Calculated properties

Within r2SCAN+rVV10, Na2TlCu2Cl6 (P-1) is found to have an energy above hull of 73 meV/atom, a cohesive energy of 3.16 eV/atom, a states at Fermi level of 0.46 per eV per atom, an unenhanced Sommerfeld coefficient of 11.9 mJ/(mol K²), a density of 3.67 g/cm³ and a formation energy with spin-orbit coupling of -1.258 eV/atom.

Within DFT (r2SCAN), Mg₃Ni₄Zr (P4/mmm, no. 123) is found to have an energy above hull of 130 meV/atom, a cohesive energy of 3.84 eV/atom, a states at Fermi level of 0.44 per eV per atom, an unenhanced Sommerfeld coefficient of 8.24 mJ/(mol K²) and a density of 5.65 g/cm³.

HfMg₃Ni₄ (P4/mmm, no. 123) was studied in DFT (r2SCAN), where its energy above hull equals 108 meV/atom, its cohesive energy equals 3.95 eV/atom, its states at Fermi level equals 0.42 per eV per atom, its unenhanced Sommerfeld coefficient equals 7.92 mJ/(mol K²), its density equals 6.95 g/cm³ and its formation energy with spin-orbit coupling equals -0.191 eV/atom.

Within DFT (r2SCAN), As₂PY₃ (P-3m1, no. 164) is found to have an energy above hull of 3 meV/atom, a cohesive energy of 5.41 eV/atom, a states at Fermi level of 0.08 per eV per atom, an unenhanced Sommerfeld coefficient of 1.08 mJ/(mol K²) and a density of 5.14 g/cm³.

Within r2SCAN+rVV10, harmonic, at constant volume, CuSb₃Sn₂ (Cc, no. 9) is found to have a harmonic heat capacity at 298 K by r2SCAN of 144.0 J/(mol K).

Lu2Co3Ga9 (Cmcm) was studied in DFT (r2SCAN), where its energy above hull equals 0.0 meV/atom, its cohesive energy equals 3.89 eV/atom, its states at Fermi level equals 0.34 per eV per atom, its unenhanced Sommerfeld coefficient equals 11.1 mJ/(mol K²) and its density equals 9.14 g/cm³.

Al₂CoIr₂NiV₂ (P-4m2, no. 115) was studied in DFT (r2SCAN), where its energy above hull equals 19 meV/atom, its cohesive energy equals 5.66 eV/atom, its states at Fermi level equals 0.52 per eV per atom, its unenhanced Sommerfeld coefficient equals 9.84 mJ/(mol K²), its density equals 10.54 g/cm³ and its formation energy with spin-orbit coupling equals -0.637 eV/atom.

Within DFT (r2SCAN), RuS₆Ti₃ (R-3, no. 148) is found to have an energy above hull of 0.0 meV/atom, a cohesive energy of 5.20 eV/atom, a states at Fermi level of 0.52 per eV per atom, an unenhanced Sommerfeld coefficient of 12.3 mJ/(mol K²) and a density of 4.25 g/cm³.